Calculations on Ag$_{7}$Pt$_{3}$ (Amm2, no. 38) with r2SCAN meta-GGA yield a Fermi-level DOS including spin-orbit effects of 0.32 per eV per atom.
Calculations on NiZr$_{3}$Sb$_{7}$ (Pnma, no. 62) with r2SCAN meta-GGA yield a Fermi-level DOS including spin-orbit effects of 0.27 per eV per atom.
Calculations on PtNi$_{2}$Mg$_{8}$ (C2/m, no. 12) with r2SCAN meta-GGA yield a Fermi-level DOS including spin-orbit effects of 0.38 per eV per atom and a cohesive energy per atom with spin-orbit coupling (SOC) of 2.76 eV/atom.
With r²SCAN+rVV10, we obtain for CuBi$_{2}$BaS$_{4}$ (Cmcm, no. 63) a Fermi-level DOS including spin-orbit effects of 0.19 per eV per atom.
Calculations on Au$_{2}$Mg$_{4}$Y (P4$_{2}$/mnm, no. 136) with r2SCAN meta-GGA yield a Fermi-level DOS including spin-orbit effects of 0.58 per eV per atom.
Calculations on In$_{3}$TiHf$_{2}$ (Cmmm, no. 65) with r2SCAN meta-GGA yield a Fermi-level DOS including spin-orbit effects of 0.52 per eV per atom.
Calculations on VPd15Bi4 (P4/mmm) with r2SCAN meta-GGA yield a Fermi-level DOS including spin-orbit effects of 0.70 per eV per atom.
Calculations on Ca2PtZn3Ge4 (P-4m2) with r2SCAN meta-GGA yield a Fermi-level DOS including spin-orbit effects of 0.34 per eV per atom.